SrCa2Pd2 [P4/mbm] by r2SCAN -> permittivity at 633 nm (ε1) -6.3, permittivity at 633 nm (ε2) 10